DFT (r2SCAN) run on Cu2CdHfSe2Te2 [Fmm2] finished: volume of the conventional unit cell (32 atoms) = 866.4 Å³